Computed values

RhSi$_3$P$_3$ in P2$_1$, electron carriers by r2SCAN+SOC => peak thermoelectric power factor per relaxation time at 300 K 18 ×10¹⁰ W/(m K² s), peak thermoelectric power factor per relaxation time at 600 K 39 ×10¹⁰ W/(m K² s), peak thermoelectric power factor per relaxation time at 900 K 51 ×10¹⁰ W/(m K² s)
LaAl$_3$B$_4$O$_{12}$ in R32, free holes by r2SCAN+SOC => peak thermoelectric power factor per relaxation time at 300 K 4.9 ×10¹⁰ W/(m K² s), peak thermoelectric power factor per relaxation time at 600 K 7.0 ×10¹⁰ W/(m K² s), peak thermoelectric power factor per relaxation time at 900 K 7.4 ×10¹⁰ W/(m K² s)
Bi$_2$DyO$_4$I in P4/mmm, free holes by r2SCAN+SOC => peak thermoelectric power factor per relaxation time at 300 K 18 ×10¹⁰ W/(m K² s), peak thermoelectric power factor per relaxation time at 600 K 34 ×10¹⁰ W/(m K² s), peak thermoelectric power factor per relaxation time at 900 K 50 ×10¹⁰ W/(m K² s)
Al$_2$Ba$_3$P$_4$ in C2/c, electron carriers by r2SCAN+SOC => peak thermoelectric power factor per relaxation time at 300 K 8.9 ×10¹⁰ W/(m K² s), peak thermoelectric power factor per relaxation time at 600 K 24 ×10¹⁰ W/(m K² s), peak thermoelectric power factor per relaxation time at 900 K 33 ×10¹⁰ W/(m K² s)
SnBaO$_2$ in P2$_1$/c, free holes by HSE06+SOC => peak thermoelectric power factor per relaxation time at 300 K 7.7 ×10¹⁰ W/(m K² s), peak thermoelectric power factor per relaxation time at 600 K 18 ×10¹⁰ W/(m K² s), peak thermoelectric power factor per relaxation time at 900 K 28 ×10¹⁰ W/(m K² s)
PtGeO4 in C2/m, electrons by HSE06+SOC => highest power factor normalised by the relaxation time at 300 K with a Seebeck coefficient of magnitude no less than 100 microvolts per K 5.0 ×10¹⁰ W/(m K² s), highest power factor normalised by the relaxation time at 600 K with a Seebeck coefficient of magnitude no less than 100 microvolts per K 20 ×10¹⁰ W/(m K² s)
Cu$_2$Ba$_2$TeSF$_2$ in P4mm, free holes by r2SCAN+SOC => peak thermoelectric power factor per relaxation time at 300 K 7.0 ×10¹⁰ W/(m K² s), peak thermoelectric power factor per relaxation time at 600 K 20 ×10¹⁰ W/(m K² s), peak thermoelectric power factor per relaxation time at 900 K 33 ×10¹⁰ W/(m K² s)
Ag2SiTe3 in Cc, electrons by HSE06+SOC => highest power factor normalised by the relaxation time at 300 K with a Seebeck coefficient of magnitude no less than 100 microvolts per K 1.4 ×10¹⁰ W/(m K² s)
Ba3YRhO6 in R-3c, holes by HSE06+SOC (remark: The holes are so heavy that they may hop rather than move in bands, which the calculation assumes) => peak thermoelectric power factor per relaxation time at 300 K 7.5 ×10¹⁰ W/(m K² s), peak thermoelectric power factor per relaxation time at 600 K 9.1 ×10¹⁰ W/(m K² s), peak thermoelectric power factor per relaxation time at 900 K 10 ×10¹⁰ W/(m K² s)
reidite (ZrSiO4) in I41/a, electrons by r2SCAN+SOC (remark: The electrons are so heavy that they may hop rather than move in bands, which the calculation assumes) => peak thermoelectric power factor per relaxation time at 300 K 16 ×10¹⁰ W/(m K² s), peak thermoelectric power factor per relaxation time at 600 K 18 ×10¹⁰ W/(m K² s), peak thermoelectric power factor per relaxation time at 900 K 18 ×10¹⁰ W/(m K² s)
FeSi-type RuSi in P213, holes by HSE06+SOC => peak thermoelectric power factor per relaxation time at 300 K 15 ×10¹⁰ W/(m K² s), peak thermoelectric power factor per relaxation time at 600 K 41 ×10¹⁰ W/(m K² s), peak thermoelectric power factor per relaxation time at 900 K 61 ×10¹⁰ W/(m K² s)
BiOS in I4/mmm, electron carriers by HSE06+SOC => peak thermoelectric power factor per relaxation time at 300 K 3.7 ×10¹⁰ W/(m K² s), peak thermoelectric power factor per relaxation time at 600 K 9.3 ×10¹⁰ W/(m K² s), peak thermoelectric power factor per relaxation time at 900 K 16 ×10¹⁰ W/(m K² s)
Ca$_5$As$_4$ in Cmce, free holes by r2SCAN+SOC (remark: The undoped crystal's own electrons and holes change the coefficient by 10 μV/K or more up to 10¹⁹ per cm³ at 600 K and up to 10²⁰ at 900 K, and the second set's often at heavier doping and lower temperature too. Those values, of which some even have their sign reversed, hang on the gap, and on giving electrons and holes the same relaxation time. r2SCAN usually makes a gap too narrow. HSE06 gives these bands a gap of 0.80 eV) => peak thermoelectric power factor per relaxation time at 300 K 4.6 ×10¹⁰ W/(m K² s), peak thermoelectric power factor per relaxation time at 600 K 11 ×10¹⁰ W/(m K² s), peak thermoelectric power factor per relaxation time at 900 K 16 ×10¹⁰ W/(m K² s)
Al$_4$GeO$_8$ in C2/m, free holes by r2SCAN+SOC (remark: The holes are so heavy that they may hop rather than move in bands, which the calculation assumes) => peak thermoelectric power factor per relaxation time at 300 K 8.5 ×10¹⁰ W/(m K² s), peak thermoelectric power factor per relaxation time at 600 K 13 ×10¹⁰ W/(m K² s), peak thermoelectric power factor per relaxation time at 900 K 16 ×10¹⁰ W/(m K² s)
ordered Hf$_{0.5}$Zr$_{0.5}$S$_3$ in Pm, electron carriers by r2SCAN+SOC => highest power factor normalised by the relaxation time at 600 K with a Seebeck coefficient of magnitude no less than 100 microvolts per K 17 ×10¹⁰ W/(m K² s)
KLiTe in P4/nmm, electrons by HSE06+SOC => peak thermoelectric power factor per relaxation time at 300 K 2.0 ×10¹⁰ W/(m K² s), peak thermoelectric power factor per relaxation time at 600 K 6.1 ×10¹⁰ W/(m K² s), peak thermoelectric power factor per relaxation time at 900 K 21 ×10¹⁰ W/(m K² s)